DFT results

YIr2/GaN(000-1) metal-semiconductor junction
functional: DFT-r2SCAN
interfacial energy γ: 0.87 J/m2

Sr5Si2P6 (space group Pbam, No. 55)
functional: r2SCAN+rVV10 shifted to the HSE06 gap
computed absorption threshold measured from the band-gap energy: 0.51 eV
direct optical absorption onset E_onset at 10 μm⁻¹: 2.73 eV
linear absorption coefficient (direct transitions, 589 nm): 5.1 per μm
ideal solar conversion efficiency of a 0.5 micron thick PV cell without phonon-assisted absorption: 19.0 %

α-quartz SiO2 (space group P3221), Mg on Si's site next to P on Si's site
functional: DFT-r2SCAN
remark: the host may rearrange around Mg_Si–P_Si(+1)
charge-state transition level (+1/0) referenced to the VBM: 0.36 eV

ZrCo2SiB (space group I4mm)
functional: DFT-r2SCAN
remark: metallic, and in good metals electrons carry most of the heat
κ_e (Wiedemann–Franz, 300 K): 40 W/m-K
K/μ: 1.55
longitudinal speed of sound: 7.63 km s⁻¹
transverse elastic wave velocity v_t: 4.49 km s⁻¹
average speed of sound: 4.98 km s⁻¹
Debye temp.: 653 K
amorphous limit of the lattice thermal conductivity: 1.8 W/m-K

beta-La2WO6 (space group P212121), Zr on La's site, site 4a at 0.07 0.08 0.92
functional: r2SCAN with HSE06 band edges
remark: further charges may be stable
unpaired-spin count for q = +2: 1
unpaired-spin count for q = +1: 0.00
unpaired-spin count for q = 0: 1

PtAl4B (space group I4_1/amd, No. 141)
functional: DFT-r2SCAN
average Bader volume per Pt atom: 39.1 Å³
average Bader volume per Al atom: 6.6 Å³
average Bader volume per B atom: 25.4 Å³

Cu3Sn2S2 (space group R-3m, No. 166)
functional: DFT-HSE06
ΔH_f: -0.04 eV atom⁻¹

CuHg2AlSe4 (space group I-4, No. 82)
functional: HSE06+SOC
S (undoped, τ ∝ 1/DOS, 600 K): -666 μV K⁻¹
S (undoped, τ ∝ 1/DOS, 900 K): -430 μV K⁻¹

BaCoS2O8 (space group C2/m)
functional: DFT-PBEsol
remark: doubtful: the cells may differ in a second way, such as a distortion that only some of them made, so their differences needn't come from the stated change
lowest ω_opt(Γ) (< 0 if imaginary): 40.86 1/cm

In8IrO8(1 1 1) slab (space group Fm-3m, No. 225), outermost layer 3 O, subsurface 4 In
functional: DFT-r2SCAN
surface energy σ: 0.60 J/m2

C2/c Nb2O5(001) on P213 RuSi(110)
functional: r2SCAN+rVV10
work of separation per unit area: 1.28 J/m2
shortest film–substrate distance: 1.68 Å
interface dipole potential: -0.09 eV

WNi4Pt3 (space group C2/m)
functional: DFT-r2SCAN
C46: 11.8 GPa

Sc4RuIr (space group P4/mmm, No. 123)
functional: DFT-r2SCAN
total spin magnetic moment with spin-orbit coupling: 0.16 μB per formula unit

TiCrAl6(0 0 1) slab (space group P4/mmm, No. 123), outermost layer TiAl, subsurface 2 Al
functional: DFT-r2SCAN
workfunction: 3.98 eV

amorphous Ga0.31In0.29Sn0.21Zn0.19Ox
functional: r2SCAN with HSE06's shift
remark: a learned potential made the glass
real part of the refractive index at 633 nm: 2.034

IrSbP (space group P2_1/c, No. 14), oxygen replacing phosphorus
functional: r2SCAN with HSE06 band edges
remark: further charges may be stable
charge-state transition level (+1/−1) referenced to the VBM: 0.70 eV
charge-state transition level (+1/−1) under the CBM: 0.76 eV